Calculated properties

VCr4Se8 (P-3m1) / GGA-PBEsol / volume of the conventional unit cell (Z = 1): 244.5 Å³
ZnCo2W (Fm-3m) / r²SCAN / volume of the conventional unit cell (Z = 4): 197.0 Å³
ZnCu2GeTe3Se (Cm) / r²SCAN+rVV10 / volume of the conventional unit cell (16 atoms): 406.1 Å³
NiMn2F6 (P-421m) / GGA-PBEsol / volume of the conventional unit cell: 438.1 Å³ / number of formula units Z: 4